Calculated properties

r²SCAN predicts that Ga₂AuCuY (P4/nmm) has a n(Y 4d) per atom summed over filled states of 2.1, a centre of gravity of the occupied Y 4d states with respect to the Fermi energy of -2.35 eV, a n(Cu 3d) per atom summed over filled states of 9.7, a centre of gravity of the occupied Cu 3d states with respect to the Fermi energy of -3.65 eV, a n(Au 5d) per atom summed over filled states of 9.6 and a centre of gravity of the occupied Au 5d states with respect to the Fermi energy of -5.10 eV.
r2SCAN+rVV10 gives Au₃Na₂RbAs₂ (R-3m) a n(As 4p) per atom summed over filled states of 4.2 and an occupied As 4p band center relative to the valence band maximum of -2.68 eV.
r2SCAN+U predicts that GaNi₃Li₂O₈ (C2/m) has a n(Ni 3d) per atom summed over filled states of 8.0, an occupied Ni 3d band center relative to the valence band maximum of -4.23 eV, a n(Ga 4s) per atom summed over filled states of 0.5, an occupied Ga 4s band center relative to the valence band maximum of -6.15 eV, a n(Ga 4p) per atom summed over filled states of 0.7 and an occupied Ga 4p band center relative to the valence band maximum of -4.83 eV.
r²SCAN gives BaAgInSn2 (I-4m2) a n(In 5p) per atom summed over filled states of 2.2, a centre of gravity of the occupied In 5p states with respect to the Fermi energy of -3.84 eV, a n(Sn 5s) per atom summed over filled states of 1.4, a centre of gravity of the occupied Sn 5s states with respect to the Fermi energy of -7.79 eV, a n(Sn 5p) per atom summed over filled states of 3.2 and a centre of gravity of the occupied Sn 5p states with respect to the Fermi energy of -2.80 eV.